DFT results

formula, symmetry, system, method, result
trigonal Cs6PdH2, "P-3m1, #164", start: r²SCAN, G₀W₀@r2SCAN, hot-electron lifetime at 2 eV (G0W0) 1.7 fs; inelastic mean free path (IMFP) of 2 eV electrons from G₀W₀ 0.4 nm; quasihole lifetime at 2 eV from one-shot GW 8.6 fs; G0W0 hole inelastic mean free path at 2 eV 0.6 nm; inelastic mean free path (IMFP) of 5 eV electrons from G₀W₀ 0.2 nm
orthorhombic TiV3, "Cmmm, #65", start: r²SCAN, G₀W₀@r2SCAN, hot-electron lifetime at 2 eV (G0W0) 4.8 fs; inelastic mean free path (IMFP) of 2 eV electrons from G₀W₀ 1.1 nm; quasihole lifetime at 2 eV from one-shot GW 2.6 fs; G0W0 hole inelastic mean free path at 2 eV 0.7 nm; inelastic mean free path (IMFP) of 5 eV electrons from G₀W₀ 0.6 nm
rhombohedral Rh4GaGe3, "R3, #146", -, G₀W₀@r2SCAN, hot-electron lifetime at 2 eV (G0W0) 7.7 fs; inelastic mean free path (IMFP) of 2 eV electrons from G₀W₀ 2.51 nm; inelastic mean free path (IMFP) of 5 eV electrons from G₀W₀ 1.5 nm; quasihole lifetime at 2 eV from one-shot GW 4.2 fs; G0W0 hole inelastic mean free path at 2 eV 0.7 nm